First-principles data

| crystal | space group | system | functional | remark | work function [eV] |
|---|---|---|---|---|---|
| CuZn3 | P6_3/mmc, No. 194 | (0001) face, 6.4-Å-thick slab | PBE | - | 4.4 |
| MoNi4 | I4/m, No. 87 | (110) face, 12.2-Å-thick slab | PBEsol | - | 4.6 |
| HfMoSi | P-62m, No. 189 | (10-10) face | r²SCAN | - | 4.1 |
| La2Tl | I4/mmm, No. 139 | (001) face | PBE | - | 2.7 |
| Re2Al | I4/mmm, No. 139 | (103) face | PBE | - | 5.0 |
| HfSnTeSSe2 | - | freestanding sheet | LDA | doubtful | 5.8 |
| W2MoSi4Ge2 | C2, No. 5 | (001) face, 13.4-Å-thick slab | PBE | - | 4.3 |
| PtNiCu2 | Cm | (010) surface, 5.3 Å film | BLYP | - | 4.2 |